First-principles data

With DFT-r2SCAN, we obtain for LuZr on amorphous Al2O3 (remark: a learned potential made the glass; this method failed a lab check: effective work function on HfO₂) an effective work function of 3.47 eV.

With DFT-r2SCAN, we obtain for hafnium oxide covered by largely disordered Tl3Mo, with 2 O/nm² at the interface (remark: a learned potential made the glass; this method failed its lab check) an effective work function of 4.381 eV.

Calculations on zirconia covered by crystalline V3W, with 2 O/nm² at the interface with DFT-r2SCAN (remark: a learned potential made the glass; this method failed its lab check) yield an effective work function of 4.005 eV.

With DFT-r2SCAN, we obtain for zirconia covered by W3Pd (remark: a learned potential made the glass; this method failed a lab check: effective work function on HfO₂) an effective work function of 4.112 eV.